When monoclinic Cd$_4$ZnHgS$_3$Te$_3$ (space group Cm) is calculated with PET-OMAD-S (machine-learned potential), the volume of the conventional unit cell is 675.3 Å³ and the number of atoms in the cell is 24. We ran rVV10 on orthorhombic ZrSPo (space group Pnma) and found that its unit cell volume is 345.4 Å³, its number of atoms in the cell is 12 and its volume per atom is 28.79 Å³. We ran PET-MAD-S 1.6+D3(BJ) (machine-learned potential) on trigonal In$_2$AlAs$_3$ (space group P3m1) and found that its unit cell volume is 156.7 Å³ and its number of formula units Z is 1. We ran r2SCAN on orthorhombic InI (space group Cmcm) and found that its unit-cell volume is 303.0 Å³ and its number of atoms in the cell is 8. We ran PET-OMat-S+D3(BJ) (machine-learned potential) on SrAgAuSnS4 (space group C2) and found that its unit cell volume (16 atoms) is 382.9 Å³. We ran PBEsol on Be2Si2P3Sb (space group C2) and found that its conventional cell volume is 291.4 Å³ and its number of formula units Z is 2. We ran r2SCAN on Pu2SbP (space group P4/mmm) and found that its conventional cell volume is 109.9 Å³ and its number of atoms in the cell is 4. We ran r2SCAN on Na3LiPa2S6 (space group C2/m) and found that its cell volume V is 553.4 Å³ and its number of formula units Z is 2. When orthorhombic Nd$_2$Te$_3$ (space group Pnma) is calculated with r2SCAN-L, the unit-cell volume is 660.6 Å³ and the number of atoms in the cell is 20. When CuScSnS3 (space group Cmc21) is calculated with r2SCAN, the volume of the conventional unit cell (Z = 4) is 489.6 Å³. When NaCu2Ta4O12 (space group Immm) is calculated with HSE06, the cell volume V (38 atoms) is 438.1 Å³. We ran BLYP on Pd2AuInSn (space group P3m1) and found that its unit cell volume is 107.9 Å³, its number of atoms in the cell is 5 and its volume per atom is 21.57 Å³.